Calculated properties

When K2TlTaSe4 (I-42m) is calculated with r²SCAN, the min. optical phonon freq. at Γ (imag. as negative) is 37.71 cm⁻¹, the average high-frequency dielectric constant is 4.901, the directionally averaged long-wavelength refractive index is 2.214 and the birefringence n_∥ − n_⊥ relative to the optic axis is 0.349. When WTa2Ru5 (Fmm2) is calculated with PET-OMAD-S (machine-learned potential), the min. optical phonon freq. at Γ (imag. as negative) is 69.81 cm⁻¹. We ran r²SCAN on RuO2 (P42/mnm) (-0.75% biaxial strain in the (001) plane) and found that its min. optical phonon freq. at Γ (imag. as negative) is 178.2 cm⁻¹. We ran HSE on ordered Rb3Au2Br0.5Cl0.5 (I4/mmm) and found that its min. optical phonon freq. at Γ (imag. as negative) is 22.30 cm⁻¹.